Computed values

Q: What does r2SCAN give for Fe₆PtGe (P4/mmm) (remark: another spin order may be lower)?
A: The total magnetic moment is 16.22 μB per formula unit.

Task: estimate the PBEsol result for CsCl-type MgTb (remark: other calculations of this phase find no net moment).
Answer: total magnetic moment 6.22 μB per formula unit

Q: What does r²SCAN+rVV10 give for Ac₂Cu (C2/m)?
A: The total magnetic moment is 0.00 μB per formula unit.

Q: What does HSE06 give for Sc₃Mn₂Ag (P4/mmm) (remark: doubtful: it relaxed to a cell whose proportions differ from the given one's by over 8%; another spin order may be lower)?
A: The total magnetic moment is 7.91 μB per formula unit.

Q: What does r2SCAN give for ScAu₂Zn (Fm3̄m)?
A: The total magnetic moment is 0.00 μB per formula unit.

Q: What does r²SCAN+rVV10 give for NO₃Br (bromine nitrate) (P2₁)?
A: The total magnetic moment is 0.00 μB per formula unit.

Task: estimate the r2SCAN result for InMnO3 (Pnma).
Answer: total magnetic moment 4.0 μB per formula unit

Task: estimate the r2SCAN result for SbOF (antimony(III) oxyfluoride) (Pnma).
Answer: total magnetic moment 0.00 μB per formula unit

Task: estimate the r2SCAN result for AcGe2 (P6/mmm).
Answer: total magnetic moment 0.00 μB per formula unit

Q: What does r2SCAN give for MnRhPt₃ (Cmcm)?
A: The total magnetic moment is 0.00 μB per formula unit.

Q: What does PBEsol give for FeRu₃PtNi₃ (P4̄m2) (remark: another spin order may be lower)?
A: The total magnetic moment is 2.53 μB per formula unit.

Task: estimate the AM05 result for Ba2ZrRuO6 (P4/mmm) (remark: not the ground state).
Answer: total magnetic moment 0.29 μB per formula unit

Q: What does r2SCAN give for La₃Mg₂Pd₃In (Ama2)?
A: The total magnetic moment is 0.00 μB per formula unit.

Q: What does r2SCAN give for D024 HfPd₃ (P6₃/mmc)?
A: The total magnetic moment is 0.00 μB per formula unit.

Task: estimate the rev-vdW-DF2+U result for Sr₄Fe₄O₁₁ (Cmmm) (remark: other calculations of this phase find no net moment).
Answer: total magnetic moment 18.00 μB per formula unit

Task: estimate the HSE06 result for PuGe₃ (Pm3̄m) (remark: not the ground state).
Answer: total magnetic moment 5.18 μB per formula unit